ordered Zn0.5Hg0.5S0.75Se0.25 [#25]
functional: Stillinger-Weber (force field)
unit-cell volume: 185.0 Å³
number of atoms in the cell: 8
volume per atom: 23.12 Å³

Sr2MnO2(BO3) [#46]
functional: r2SCAN+U
cell volume (Z = 4): 433.1 Å³

Pb4HgSe5 [#139]
functional: DFT (r2SCAN)
volume of the conventional unit cell: 571.2 Å³
number of formula units Z: 2

Rb2AsOF5 [#107]
functional: vdW-DF2
unit cell volume: 327.8 Å³
number of atoms in the cell: 18
volume per atom: 18.21 Å³

K2ZnGeCl6 [R3]
functional: hybrid DFT (HSE06)
volume of the unit cell (hexagonal axes): 1025 Å³
number of atoms in the cell: 30
volume per atom: 34.15 Å³

La2Te3 [#167]
functional: DFT (r2SCAN)
cell volume V (hexagonal axes, Z = 6): 1250 Å³
volume per atom: 41.68 Å³

CuPO2 [#99]
functional: SevenNet-l3i5 (machine-learned potential)
unit cell volume (4 atoms): 40.24 Å³

CoFePd3Ni3 [#99]
functional: DFT-PBEsol
volume of the unit cell (Z = 1): 97.83 Å³

TlCuAu4S3 [#72]
functional: r2SCAN+rVV10
conventional cell volume: 753.8 Å³
number of formula units Z: 4

EuTe [F-43m]
functional: r2SCAN+rVV10
unit-cell volume: 386.8 Å³
number of atoms in the cell: 8

ordered Hf0.5Zr0.5Se2 [#164]
functional: DFT (LDA)
cell volume V (6 atoms): 140.4 Å³
volume per atom: 23.40 Å³

Ga2RuO6 [#14]
functional: DFT (r2SCAN)
unit cell volume (Z = 8): 795.6 Å³